1. TaNbZn<sub>2</sub> (space group P4/mmm): TPSS volume of the unit cell 62.39 Å³, number of formula units Z 1, volume per atom 15.60 Å³
2. Nb₂WCN₂ (space group P6̄m2): r²SCAN volume of the unit cell 64.96 Å³, number of atoms in the cell 6
3. AgCuCdSiTe4 (space group I-4): r²SCAN+rVV10 volume of the unit cell (Z = 2) 468.0 Å³
4. AlAsO4 (space group Fd-3m): AM05 volume of the unit cell (Z = 8) 516.5 Å³, volume per atom 10.76 Å³
5. CaMgRh2N2 (space group Fmmm): AM05 volume of the unit cell 680.8 Å³, number of atoms in the cell 48
6. LaPSe (space group Pnma): r²SCAN+rVV10 volume of the unit cell (Z = 8) 594.7 Å³, volume per atom 24.78 Å³
7. TaMoCN (space group Pmm2): GGA-PBEsol volume of the unit cell (4 atoms) 42.05 Å³, volume per atom 10.51 Å³
8. YTi<sub>2</sub>Al<sub>4</sub> (space group I4/mmm): MACE-MPA-0 (machine-learned potential) volume of the unit cell (Z = 2) 255.4 Å³
9. ZrPt<sub>2</sub>Se<sub>4</sub>Te<sub>2</sub> (space group P3m1): r²SCAN+D3(BJ) volume of the unit cell (Z = 1) 214.4 Å³
10. SnC<sub>3</sub> (space group P-4m2): GGA-PBE volume of the unit cell 41.49 Å³, number of atoms in the cell 4, volume per atom 10.37 Å³
11. CdHgSSe (space group Ima2): PET-OMat-S (machine-learned potential) volume of the unit cell 909.3 Å³, number of formula units Z 8
12. YbPd2Pt (space group P4/mmm): r²SCAN (remark: doubtful) volume of the unit cell 67.61 Å³, number of atoms in the cell 4, volume per atom 16.90 Å³
13. LaCeTi<sub>2</sub>O<sub>6</sub> (space group Pmn2<sub>1</sub>): r²SCAN+U volume of the unit cell (20 atoms) 251.0 Å³, volume per atom 12.55 Å³
14. IrRuGe (space group P-62m): rev-vdW-DF2 volume of the unit cell 134.1 Å³, number of formula units Z 3
15. InGa3Sb4 (space group R3m): PET-OMat-S (machine-learned potential) volume of the unit cell (hexagonal axes) 759.6 Å³, number of atoms in the cell 24, volume per atom 31.65 Å³
16. Y<sub>2</sub>InAlN<sub>4</sub> (space group P2/m): LDA volume of the unit cell 96.94 Å³, number of formula units Z 1